Computed values

Q: What does HSE06 give for Pt2 Ta1 [Immm]?
A: The cell volume V (6 atoms) is 94.13 Å³.

Task: estimate the SevenNet-0 (machine-learned potential) result for Mg3 Ni4 V1 [R-3m].
Answer: cell volume V (hexagonal axes, 24 atoms) 322.4 Å³

Task: estimate the TPSS result for Al1 As6 Ga1 In4 [Cm].
Answer: cell volume V (24 atoms) 650.6 Å³

Q: What does r2SCAN give for NaGa(TeO3)2 [Pbca]?
A: The cell volume V (80 atoms) is 1085 Å³.

Task: estimate the r2SCAN result for As6 Li7 Mn4 [Pmm2].
Answer: cell volume V (Z = 1) 319.4 Å³ and volume per atom 18.79 Å³

Task: estimate the r2SCAN result for Mn1 Re3 V2 [P-3m1].
Answer: cell volume V 82.32 Å³, number of formula units Z 1 and volume per atom 13.72 Å³

Q: What does PET-OMAD-S (machine-learned potential) give for Ag1 Bi1 Cl6 Tl2 [Fm-3m]?
A: The cell volume V is 1168 Å³, the number of formula units Z is 4 and the volume per atom is 29.20 Å³.

Task: estimate the r2SCAN result for Ir5 Y6 [Immm].
Answer: cell volume V 473.7 Å³ and number of formula units Z 2

Q: What does SevenNet-0 (machine-learned potential) give for body-centered tetragonal In (remark: doubtful)?
A: The cell volume V is 55.32 Å³ and the number of atoms in the cell is 2.

Q: What does rVV10 give for Bi1 Ga1 Ge2 Te5 [P3m1]?
A: The cell volume V (Z = 1) is 274.6 Å³.

Task: estimate the rVV10 result for C2H9N4Te4P [Cc].
Answer: cell volume V (Z = 4) 1329 Å³ and volume per atom 16.61 Å³

Task: estimate the r2SCAN result for ScAl3N4 [Cm].
Answer: cell volume V 181.3 Å³ and number of formula units Z 2

Task: estimate the r2SCAN result for In5 Ru1 Y1 [P4/mmm].
Answer: cell volume V 160.2 Å³, number of atoms in the cell 7 and volume per atom 22.88 Å³

Q: What does r2SCAN give for Cs1 Ga4 Ir1 Sb2 [P4/mmm]?
A: The cell volume V (8 atoms) is 205.1 Å³.

Task: estimate the HSE06+D3 result for Cl2 H6 N2 Ni1 [Cm].
Answer: cell volume V 237.6 Å³ and number of atoms in the cell 22

Q: What does r²SCAN0 give for half-Heusler TiNiSn?
A: The cell volume V (Z = 4) is 201.1 Å³.

Task: estimate the r2SCAN result for Cl4 Cu2 Zn1 [P-42m].
Answer: cell volume V 150.2 Å³ and number of formula units Z 1

Q: What does r²SCAN+rVV10 give for Al1 Li1 Mg2 Se3 Te1 [R-3m]?
A: The cell volume V (hexagonal axes, 48 atoms) is 1116 Å³.

Q: What does rigid-ion Morse (force field) give for ordered Sn0.25Ge0.75O2 [Immm]?
A: The cell volume V is 240.8 Å³, the number of atoms in the cell is 24 and the volume per atom is 10.03 Å³.

Task: estimate the r²SCAN+rVV10 result for KMnBi [P4/nmm].
Answer: cell volume V (Z = 2) 183.8 Å³

Q: What does r2SCAN give for B1 Cd1 Ga1 O4 [I-4]?
A: The cell volume V (Z = 2) is 164.4 Å³.

Q: What does PBEsol+U give for β-cristobalite AlPO4 [F-43m]?
A: The cell volume V (Z = 4) is 424.9 Å³.

Task: estimate the r²SCAN+rVV10 result for ordered K0.4Na0.6N3 [C2/m].
Answer: cell volume V 614.8 Å³ and number of atoms in the cell 40

Task: estimate the r2SCAN result for C4 Hg1 N8 Zn3 [I-42m].
Answer: cell volume V 448.6 Å³ and number of formula units Z 2

Q: What does r2SCAN give for CeCuOTe [P4/nmm]?
A: The cell volume V is 159.3 Å³ and the number of atoms in the cell is 8.

Q: What does PBEsol give for Co1 Ge1 Mn1 Si1 [P21]?
A: The cell volume V (8 atoms) is 92.94 Å³.

Task: estimate the PET-MAD-S 1.6 (machine-learned potential) result for omega-phase Hf.
Answer: cell volume V (3 atoms) 66.01 Å³ and volume per atom 22.00 Å³

Task: estimate the r2SCAN result for Cr2 Tc3 V4 [P-3m1].
Answer: cell volume V (Z = 1) 120.6 Å³

Q: What does r2SCAN give for NiGeSe [Pmn21]?
A: The cell volume V (Z = 2) is 100.1 Å³.

Task: estimate the HSE06 result for Al1 Ga1 S8 W2 [Cm].
Answer: cell volume V 459.5 Å³, number of formula units Z 2 and volume per atom 19.15 Å³

Task: estimate the PET-OMat-S (machine-learned potential) result for Mn1 O7 Sn1 Sr3 [I4mm] (remark: not the ground state).
Answer: cell volume V (Z = 2) 331.9 Å³

Q: What does MACE-MPA-0 (machine-learned potential) give for Pb2HgSTeSe [Cm]?
A: The cell volume V (Z = 4) is 708.7 Å³.